DFT results

crystal & symmetry & case & functional & result \\
\hline
BaYPt$_2$ & P4/mmm, #123 & - & r²SCAN & permittivity at 633 nm (ε1) 4.6; permittivity at 633 nm (ε2) 19 \\
ScNb2Pd9 & I4/mmm & - & r²SCAN & bulk modulus 190 GPa \\
LaMg$_6$Sn$_2$ & P4/mmm, #123 & - & r²SCAN & formation energy -0.29 eV per atom \\
La$_4$Te$_3$S & Pm-3m, #221 & - & r²SCAN+rVV10 & bulk modulus 65 GPa \\
Sc$_2$HfSi & P6$_3$/mmc, #194 & - & r²SCAN & volume 20.4 Å³ per atom \\
Al$_4$P$_3$Sb & R3m, #160 & - & HSE & calculated band gap 0.65 eV \\
Be$_3$N$_2$(110) surface & Ia-3, #206 & terminated by Be$_6$N$_4$ over Be$_2$N, from the bulk band edges & r²SCAN & surface electron affinity 1.37 eV \\
Rb3YbV2O8 & P-3m1 & - & r²SCAN & mean Bader basin volume (Rb) 25.2 Å³; mean Bader basin volume (Yb) 12.3 Å³; mean Bader basin volume (V) 7.4 Å³; mean Bader basin volume (O) 17.3 Å³ \\